r2SCAN+U+rVV10 run on MnCaNaBr6 (space group P312, trigonal) finished: Vzz(Br) = 27.3 ×10²¹ V/m², ηQ(Br) = 0.46, absolute value of the nuclear quadrupole coupling constant of bromine = 204 MHz, highest NQR transition frequency for Br = 105 MHz
r2SCAN+rVV10 run on ordered CsGa0.5Al0.5Se2 (space group C2, monoclinic) finished: average Bader volume per Cs atom = 39.6 Å3, average Bader volume per Ga atom = 14.0 Å3, average Bader volume per Al atom = 6.0 Å3, average Bader volume per Se atom = 41.7 Å3
r2SCAN with HSE06 band edges run on indium phosphide (110)/MgLa interface (remark: this method failed its lab check) finished: Schottky barrier height for holes = 1.14 eV
r2SCAN+rVV10 run on rhodium(100)/iron monosilicide (100) interface (remark: this method failed a lab check: work of separation) finished: interfacial work of separation = 5.04 J/m²
Boltzmann equation in the hybrid HSE06 run on InY3O6 (space group Ia-3, cubic), temperature: 300 finished: average lattice thermal conductivity at 300 K (HSE06) = 8.72 W m-1 K-1, lowest principal lattice thermal conductivity (LTC) at 300 K from an HSE06 phonon BTE calculation = 8.72 W m-1 K-1, max/min LTC anisotropy at 300 K (DFT-HSE06 + BTE) = 1.00, mean frequency-normalised phonon linewidth at 300 K from HSE06 Boltzmann transport = 1.89 %, relative coherence contribution to the lattice thermal conductivity at 300 K (BTE, HSE06) = 8.91 %
r2SCAN with HSE06 band edges run on Sr2ZnS3 (space group Pnma), Zn on S's site, site 4c at 0.01 0.25 0.4 finished: charge-state transition level (+2/+1) referenced to the VBM = 1.45 eV, charge-state transition level (+2/+1) under the CBM = 1.93 eV, charge-state transition level (+1/0) referenced to the VBM = 1.98 eV, charge-state transition level (+1/0) under the CBM = 1.40 eV, charge-state transition level (0/−1) referenced to the VBM = 2.80 eV, charge-state transition level (0/−1) under the CBM = 0.58 eV
r²SCAN run on V5Si (space group Cmmm, orthorhombic) finished: unscreened Drude plasma energy = 3.73 eV, smallest principal value of unscreened ħω_p = 3.51 eV, lowest plasmon energy = 20.59 eV, total solar absorptance of an opaque surface = 40 %, T_vis of a 10 nm film = 19 %, width of the energy range where the principal components of Re ε differ in sign = 0.00 eV
r2SCAN with HSE06 band edges run on Sr2TaN3 (space group C2/c), Ta vacancy finished: unpaired electron number in the q = -5 state = 0.00